DFT results

CsNa3Sr4Cl12 [Im-3] by r2SCAN+rVV10 → distance to the convex hull 74 meV atom⁻¹, E_coh per atom 3.96 eV atom⁻¹, theoretical density 2.68 g/cm³
TaNb [Cmmm] by r2SCAN → mean Ta Bader volume 18.8 Å3, mean Nb Bader volume 17.3 Å3